Task: estimate the r2SCAN+rVV10 result for cubic lanthanum palladium antimonide (LaPdSb) (space group F-43m).
Answer: K/μ 2.38, longitudinal sound velocity v_L 4.17 km s⁻¹, sound velocity v_T (shear mode) 2.16 km s⁻¹, average acoustic velocity 2.42 km s⁻¹, Θ_D 243 K and κ_min 0.54 W/(m K)

Task: estimate the DFT (r2SCAN) result for triclinic Gd2Zn(SO4)2(TeO3)2 (space group P-1).
Answer: K/μ 1.72, longitudinal sound velocity v_L 4.07 km s⁻¹, sound velocity v_T (shear mode) 2.33 km s⁻¹, average acoustic velocity 2.59 km s⁻¹, Θ_D 320 K and κ_min 0.84 W/(m K)

Task: estimate the r2SCAN+rVV10 result for Y3PdTe2 (space group C2/m) (remark: metallic, and in good metals electrons carry most of the heat).
Answer: K/μ 2.21, longitudinal sound velocity v_L 3.99 km s⁻¹, sound velocity v_T (shear mode) 2.12 km s⁻¹, average acoustic velocity 2.37 km s⁻¹, Θ_D 233 K and κ_min 0.50 W/(m K)

Task: estimate the r2SCAN+U result for triclinic MnNb3(PO4)6 (space group P1).
Answer: K/μ 3.30, longitudinal sound velocity v_L 5.24 km s⁻¹, sound velocity v_T (shear mode) 2.43 km s⁻¹, average acoustic velocity 2.74 km s⁻¹, Θ_D 338 K and κ_min 0.97 W/(m K)

Q: What does r2SCAN+U give for monoclinic silver nickel fluoride (Ag3NiF6) (space group P21/c)?
A: The K/μ is 5.07, the longitudinal sound velocity v_L is 3.98 km s⁻¹, the sound velocity v_T (shear mode) is 1.57 km s⁻¹, the average acoustic velocity is 1.78 km s⁻¹, the Θ_D is 224 K and the κ_min is 0.70 W/(m K).

Task: estimate the DFT (r2SCAN) result for tetragonal gadolinium copper germanide (GdCu2Ge2) (space group I4/mmm) (remark: metallic, and in good metals electrons carry most of the heat).
Answer: K/μ 1.78, longitudinal sound velocity v_L 4.76 km s⁻¹, sound velocity v_T (shear mode) 2.70 km s⁻¹, average acoustic velocity 3.00 km s⁻¹, Θ_D 348 K and κ_min 0.86 W/(m K)

Task: estimate the DFT (r2SCAN) result for tetragonal intermetallic RuRh4Pt5 (space group P4/mmm) (remark: metallic, and in good metals electrons carry most of the heat).
Answer: K/μ 2.18, longitudinal sound velocity v_L 4.97 km s⁻¹, sound velocity v_T (shear mode) 2.65 km s⁻¹, average acoustic velocity 2.96 km s⁻¹, Θ_D 361 K and κ_min 0.96 W/(m K)

Task: estimate the DFT (r2SCAN) result for Ag2FeGeS4 (space group I-4).
Answer: K/μ 3.56, longitudinal sound velocity v_L 4.42 km s⁻¹, sound velocity v_T (shear mode) 2.00 km s⁻¹, average acoustic velocity 2.25 km s⁻¹, Θ_D 241 K and κ_min 0.61 W/(m K)

Q: What does DFT (r2SCAN) give for AgIn2Ga (space group P4/mmm) (remark: metallic, and in good metals electrons carry most of the heat)?
A: The K/μ is 4.32, the longitudinal sound velocity v_L is 3.08 km s⁻¹, the sound velocity v_T (shear mode) is 1.30 km s⁻¹, the average acoustic velocity is 1.47 km s⁻¹, the Θ_D is 158 K and the κ_min is 0.41 W/(m K).

Task: estimate the DFT (r2SCAN) result for monoclinic praseodymium cobalt carbide (PrCoC2) (space group Cc).
Answer: K/μ 1.92, longitudinal sound velocity v_L 6.29 km s⁻¹, sound velocity v_T (shear mode) 3.49 km s⁻¹, average acoustic velocity 3.88 km s⁻¹, Θ_D 490 K and κ_min 1.3 W/(m K)

Q: What does DFT (r2SCAN) give for rhombohedral intermetallic Sc4NiAu2Zn (space group R-3m) (remark: metallic, and in good metals electrons carry most of the heat)?
A: The K/μ is 2.57, the longitudinal sound velocity v_L is 4.53 km s⁻¹, the sound velocity v_T (shear mode) is 2.29 km s⁻¹, the average acoustic velocity is 2.57 km s⁻¹, the Θ_D is 290 K and the κ_min is 0.73 W/(m K).

Task: estimate the r2SCAN+rVV10 result for orthorhombic RuOBr2 (space group Immm).
Answer: K/μ 1.55, longitudinal sound velocity v_L 4.12 km s⁻¹, sound velocity v_T (shear mode) 2.43 km s⁻¹, average acoustic velocity 2.69 km s⁻¹, Θ_D 292 K and κ_min 0.66 W/(m K)

Task: estimate the DFT (r2SCAN) result for trigonal intermetallic V4Mo2Ru3 (space group P-3m1) (remark: metallic, and in good metals electrons carry most of the heat).
Answer: K/μ 2.61, longitudinal sound velocity v_L 6.49 km s⁻¹, sound velocity v_T (shear mode) 3.27 km s⁻¹, average acoustic velocity 3.66 km s⁻¹, Θ_D 455 K and κ_min 1.3 W/(m K)

Task: estimate the DFT (r2SCAN) result for Zr2Ni3CuGa2 (space group P3m1) (remark: metallic, and in good metals electrons carry most of the heat).
Answer: K/μ 2.12, longitudinal sound velocity v_L 5.68 km s⁻¹, sound velocity v_T (shear mode) 3.06 km s⁻¹, average acoustic velocity 3.41 km s⁻¹, Θ_D 416 K and κ_min 1.1 W/(m K)

Task: estimate the DFT (r2SCAN) result for hexagonal intermetallic HfRhAl (space group P-62m) (remark: metallic, and in good metals electrons carry most of the heat).
Answer: K/μ 3.19, longitudinal sound velocity v_L 4.83 km s⁻¹, sound velocity v_T (shear mode) 2.27 km s⁻¹, average acoustic velocity 2.56 km s⁻¹, Θ_D 297 K and κ_min 0.80 W/(m K)

Q: What does DFT (r2SCAN) give for cubic intermetallic U4CoGa12 (space group Im-3m) (remark: metallic, and in good metals electrons carry most of the heat)?
A: The K/μ is 1.32, the longitudinal sound velocity v_L is 4.49 km s⁻¹, the sound velocity v_T (shear mode) is 2.76 km s⁻¹, the average acoustic velocity is 3.04 km s⁻¹, the Θ_D is 343 K and the κ_min is 0.80 W/(m K).

Task: estimate the DFT (r2SCAN) result for tetragonal copper magnesium zinc oxide (CuMg6ZnO8) (space group P4/mmm).
Answer: K/μ 1.51, longitudinal sound velocity v_L 8.57 km s⁻¹, sound velocity v_T (shear mode) 5.09 km s⁻¹, average acoustic velocity 5.63 km s⁻¹, Θ_D 796 K and κ_min 2.4 W/(m K)

Q: What does DFT (r2SCAN) give for Nd2Co15Ga2 (space group R-3m) (remark: metallic, and in good metals electrons carry most of the heat)?
A: The K/μ is 2.88, the longitudinal sound velocity v_L is 5.07 km s⁻¹, the sound velocity v_T (shear mode) is 2.47 km s⁻¹, the average acoustic velocity is 2.77 km s⁻¹, the Θ_D is 349 K and the κ_min is 1.0 W/(m K).

Q: What does DFT (r2SCAN) give for tetragonal intermetallic SrScZrPt2 (space group I-4m2) (remark: metallic, and in good metals electrons carry most of the heat)?
A: The K/μ is 3.43, the longitudinal sound velocity v_L is 3.91 km s⁻¹, the sound velocity v_T (shear mode) is 1.79 km s⁻¹, the average acoustic velocity is 2.02 km s⁻¹, the Θ_D is 210 K and the κ_min is 0.51 W/(m K).

Q: What does DFT (r2SCAN) give for orthorhombic intermetallic Ba2Pd2Cu (space group Immm) (remark: metallic, and in good metals electrons carry most of the heat)?
A: The K/μ is 2.73, the longitudinal sound velocity v_L is 3.17 km s⁻¹, the sound velocity v_T (shear mode) is 1.57 km s⁻¹, the average acoustic velocity is 1.76 km s⁻¹, the Θ_D is 178 K and the κ_min is 0.40 W/(m K).

Task: estimate the DFT (r2SCAN) result for SrNiPdSi2 (space group I-4m2) (remark: metallic, and in good metals electrons carry most of the heat).
Answer: K/μ 1.81, longitudinal sound velocity v_L 5.23 km s⁻¹, sound velocity v_T (shear mode) 2.95 km s⁻¹, average acoustic velocity 3.28 km s⁻¹, Θ_D 376 K and κ_min 0.92 W/(m K)

Q: What does DFT (r2SCAN) give for orthorhombic lanthanum platinum silicide (La3Pt4Si4) (space group Immm) (remark: metallic, and in good metals electrons carry most of the heat)?
A: The K/μ is 2.83, the longitudinal sound velocity v_L is 4.37 km s⁻¹, the sound velocity v_T (shear mode) is 2.14 km s⁻¹, the average acoustic velocity is 2.40 km s⁻¹, the Θ_D is 262 K and the κ_min is 0.64 W/(m K).

Task: estimate the r2SCAN+rVV10 result for orthorhombic La2Te4SeS (space group Amm2) (remark: metallic, and in good metals electrons carry most of the heat).
Answer: K/μ 1.79, longitudinal sound velocity v_L 3.61 km s⁻¹, sound velocity v_T (shear mode) 2.04 km s⁻¹, average acoustic velocity 2.27 km s⁻¹, Θ_D 220 K and κ_min 0.45 W/(m K)

Q: What does r2SCAN+rVV10 give for orthorhombic C5H8FNO2 (space group P212121)?
A: The K/μ is 2.23, the longitudinal sound velocity v_L is 4.82 km s⁻¹, the sound velocity v_T (shear mode) is 2.55 km s⁻¹, the average acoustic velocity is 2.85 km s⁻¹, the Θ_D is 426 K and the κ_min is 1.4 W/(m K).

Task: estimate the DFT (r2SCAN) result for HfZr3Mo8 (space group R3m) (remark: metallic, and in good metals electrons carry most of the heat).
Answer: K/μ 3.13, longitudinal sound velocity v_L 5.53 km s⁻¹, sound velocity v_T (shear mode) 2.62 km s⁻¹, average acoustic velocity 2.94 km s⁻¹, Θ_D 333 K and κ_min 0.87 W/(m K)

Q: What does r2SCAN+rVV10 give for Cu3Zn(OH)6Cl2 (space group P-3m1)?
A: The K/μ is 2.02, the longitudinal sound velocity v_L is 4.87 km s⁻¹, the sound velocity v_T (shear mode) is 2.66 km s⁻¹, the average acoustic velocity is 2.97 km s⁻¹, the Θ_D is 402 K and the κ_min is 1.2 W/(m K).

Task: estimate the DFT (r2SCAN) result for orthorhombic intermetallic Pd6GaAl (space group Cmmm) (remark: metallic, and in good metals electrons carry most of the heat).
Answer: K/μ 2.87, longitudinal sound velocity v_L 4.91 km s⁻¹, sound velocity v_T (shear mode) 2.40 km s⁻¹, average acoustic velocity 2.69 km s⁻¹, Θ_D 327 K and κ_min 0.90 W/(m K)

Q: What does DFT (r2SCAN) give for rhombohedral intermetallic Sc2MgPd4Ga (space group R-3m) (remark: metallic, and in good metals electrons carry most of the heat)?
A: The K/μ is 3.64, the longitudinal sound velocity v_L is 4.70 km s⁻¹, the sound velocity v_T (shear mode) is 2.11 km s⁻¹, the average acoustic velocity is 2.38 km s⁻¹, the Θ_D is 279 K and the κ_min is 0.77 W/(m K).

Task: estimate the DFT (r2SCAN) result for FeAgAl2 (space group P4/mmm) (remark: metallic, and in good metals electrons carry most of the heat).
Answer: K/μ 1.89, longitudinal sound velocity v_L 5.63 km s⁻¹, sound velocity v_T (shear mode) 3.14 km s⁻¹, average acoustic velocity 3.49 km s⁻¹, Θ_D 431 K and κ_min 1.1 W/(m K)

Q: What does DFT (r2SCAN) give for HfIr2Al3 (space group Pmc21) (remark: metallic, and in good metals electrons carry most of the heat)?
A: The K/μ is 2.23, the longitudinal sound velocity v_L is 5.03 km s⁻¹, the sound velocity v_T (shear mode) is 2.66 km s⁻¹, the average acoustic velocity is 2.98 km s⁻¹, the Θ_D is 354 K and the κ_min is 0.92 W/(m K).

Task: estimate the r2SCAN+rVV10 result for GeO (space group Pmn21).
Answer: K/μ 1.37, longitudinal sound velocity v_L 3.90 km s⁻¹, sound velocity v_T (shear mode) 2.38 km s⁻¹, average acoustic velocity 2.63 km s⁻¹, Θ_D 315 K and κ_min 0.78 W/(m K)

Q: What does DFT (r2SCAN) give for orthorhombic intermetallic BaMg4Cu (space group Pmma) (remark: metallic, and in good metals electrons carry most of the heat)?
A: The K/μ is 1.75, the longitudinal sound velocity v_L is 4.06 km s⁻¹, the sound velocity v_T (shear mode) is 2.31 km s⁻¹, the average acoustic velocity is 2.57 km s⁻¹, the Θ_D is 257 K and the κ_min is 0.55 W/(m K).